Calculated properties

Calculations on tetragonal CGe [P-4m2] with LAK yield an E_f of 1.12 eV/atom.
With r2SCAN+rVV10, we obtain for C2H7N3S [P21/c] a CBM effective mass of 2.90 m₀.
Calculations on cubic InScYZn [F-43m] with DFT-PBEsol (remark: doubtful) yield a bulk resistivity at room temperature of 37.8 uOhm cm.
Calculations on a Cr_Si center in zinc blende CSi with r2SCAN, against HSE06's band edges yield a donor ionization energy ΔE_D from the conduction band edge of 1.64 eV, a depth of the defect's deepest level from the nearer band edge of 0.59 eV and a photon energy ħω_max at the maximum of the defect emission band of 1.30 eV.
Calculations on triclinic AlBaGaO4 [P1] with DFT (r2SCAN) (remark: doubtful) yield a directionally averaged hole effective mass (harmonic mean) of 4.476 m₀.
Calculations on the hexagonal GaMgNd (10-10) surface [P-62m] (Ga-terminated, with Nd beneath) with DFT (r2SCAN) yield a workfunction of 3.58 eV.
Calculations on Pnma gadolinium orthogallate (100) covered by P-6m2 niobium nitride (10-10) with r2SCAN+rVV10 (remark: this method failed a lab check: work of separation) yield a work per unit area to separate the interface into two free surfaces of 1.79 J m-2.
With DFT (r2SCAN), we obtain for monoclinic CuMg8Pd2 [C2/m] a product of resistivity and electron mean free path along the least favourable axis of 15.3 ×10⁻¹⁶ Ω m².
With hybrid DFT (HSE06), we obtain for cubic Br6Cs2GeSr [Fm-3m] a calculated energy gap of 4.03 eV.
With DFT (r2SCAN), we obtain for orthorhombic NiPaS3Sr [Cmcm] a hole effective mass along the a axis of 0.78 m₀, a m_h* (∥ b) of 2.7 m₀ and a hole effective mass along [001] of 3.6 m₀.
Calculations on Sr vacancy in tetragonal SrHfO3 [I4/mcm] with r2SCAN with HSE06 band edges (remark: The perfect crystal gains by a distortion that a defect or a carrier set off in another calculation, so it is probably unstable at 0 K, and these numbers are for the undistorted form) yield a (1-/2-) CTL above the VBM of 1.04 eV and a (1-/2-) CTL below the CBM of 4.68 eV.
Calculations on cubic AlFeRhTi [F-43m] (temperature: 300, bands: hse06, carriers: electrons, doping: 19) with AMSET without the carriers' screening of phonons (r2SCAN's bands fitted to HSE06's, with spin-orbit coupling) yield an AMSET-predicted Seebeck coefficient α at room temperature for 10¹⁹ cm⁻³ electron doping of -477 μV/K, a peak n-type thermoelectric power factor S²σ at room temperature from AMSET of 128.2 μW/(cm K²), a maximum n-type power factor along the best axis at room temperature (AMSET) of 128.2 μW/(cm K²), a thermoelectric power factor (PF) anisotropy ratio, best/worst axis, with electron doping optimised for the best axis (AMSET, T = 300 K) of 1.0 and a maximum n-type thermoelectric figure of merit at room temperature for an assumed κ_L of 1.96.